Simulation summary

* BiCrS2 (P21/m): r2SCAN+rVV10 g(E_F) 0.13 per eV per atom